1. wurtzite cadmium oxide (space group P63mc, #186): PBE unit cell volume (Z = 2) 67.31 Å³, volume per atom 16.83 Å³
2. InGaSe2 (space group I222, #23): PBE unit cell volume 424.9 Å³, number of formula units Z 4
3. ScAlN2 (space group P3m1): SevenNet-0 (machine-learned potential) unit cell volume 50.10 Å³, number of formula units Z 1, volume per atom 12.53 Å³
4. Ti2TaZn6 (space group P6/mmm, #191): r²SCAN+SOC unit cell volume 134.4 Å³, number of atoms in the cell 9
5. Ho3Pt (space group Pnma): r2SCAN unit cell volume 428.3 Å³, number of formula units Z 4
6. silver diphosphide (space group P21/c, #14): r²SCAN+rVV10 unit cell volume 223.9 Å³, number of formula units Z 4
7. Hf2GeSb3 (space group P-4m2, #115): HSE06 unit cell volume (Z = 1) 132.6 Å³
8. SrAu2AgGe (space group Imm2): PBEsol unit cell volume 214.8 Å³, number of formula units Z 2
9. LaAuGe (space group P-6m2): PET-OMat-S (machine-learned potential) unit cell volume 72.96 Å³, number of atoms in the cell 3
10. γ-silicon nitride (space group Fd-3m, #227): PBE unit cell volume 473.4 Å³, number of atoms in the cell 56, volume per atom 8.454 Å³
11. Pd5IrAg2 (space group P2/m, #10): PBEsol unit cell volume (8 atoms) 119.2 Å³
12. Ti2ZnSn (space group I4/mmm, #139): LAK unit cell volume 142.5 Å³, number of atoms in the cell 8
13. Cs2RbI3 (space group I4/mmm, #139): PBE unit cell volume (12 atoms) 710.0 Å³
14. EuTl3 (space group P63/mmc, #194): r2SCAN unit cell volume 229.5 Å³, number of formula units Z 2, volume per atom 28.69 Å³
15. rock-salt BaSe (space group Fm-3m): SevenNet-l3i5 (machine-learned potential) unit cell volume (Z = 4) 299.0 Å³, volume per atom 37.38 Å³
16. YRu4Si6 (space group I-42m, #121): PET-OMat-S (machine-learned potential) unit cell volume 358.6 Å³, number of formula units Z 2
17. Mn2ZnAs2 (space group P-4m2): r²SCAN+rVV10 unit cell volume (Z = 1) 98.95 Å³
18. In3Ga4SbAs6 (space group R3m, #160): PET-OMAD-S (machine-learned potential) unit cell volume (hexagonal axes, Z = 3) 1089 Å³
19. zinc manganite (space group I41/amd, #141): r²SCAN0 unit cell volume 297.1 Å³, number of atoms in the cell 28
20. Hg3Zn2Te5 (space group Imm2, #44): HSE06 unit cell volume 652.9 Å³, number of formula units Z 2
21. SrAu3Ge2 (space group C2/m, #12): r2SCAN unit cell volume 513.1 Å³, number of atoms in the cell 24, volume per atom 21.38 Å³
22. BaSrHgP2 (space group Cmc21): LDA unit cell volume (Z = 4) 535.6 Å³
23. ScHfRuIr (space group Imm2, #44): r²SCAN+SOC unit cell volume (8 atoms) 133.8 Å³
24. Hf2SnS2Se4 (space group Cm, #8): MACE-MPA-0+D3(BJ) (machine-learned potential) unit cell volume (Z = 2) 426.4 Å³, volume per atom 23.69 Å³